Computed values

C49 HfGe₂, dilute-limit Ru incorporation
functional: r²SCAN
remark: it replaces Ge
enthalpy of solution at saturation: 1.29 eV
ΔV: -2.8 Å³ per solute atom

tetragonal Mo₅Si₃ in I4/mcm, no. 140, dilute-limit Fe incorporation
functional: r²SCAN
remark: it replaces Mo
enthalpy of solution at saturation: 0.26 eV
ΔV: -3.6 Å³ per solute atom
μ_solute: 2.5 μB